| Crystal | Symmetry | Theory | Result |
|---|---|---|---|
| C6H6BIO2 | P-1 | r²SCAN+D3(BJ) | cell volume V (Z = 2) 375.6 Å³; volume per atom 11.74 Å³ |
| Al3RuY3Ge2 | P-62m | r²SCAN | cell volume V (9 atoms) 178.1 Å³ |
| CuSrTeF | P4/nmm | LDA | volume of the conventional unit cell (8 atoms) 153.1 Å³; volume per atom 19.13 Å³ |
| WRu5N3 | P3m1 | r²SCAN+SOC | cell volume V (9 atoms) 101.1 Å³ |